crystal  symmetry  theory  mean Bader effective charge QB of Bi [e]  mean Bader effective charge QB of In [e]  mean Bader effective charge QB of Cr [e]  mean Bader effective charge QB of S [e]
monoclinic BiIn2CrS6  P21/m  r²SCAN+rVV10  1.35  1.43  1.35  -0.93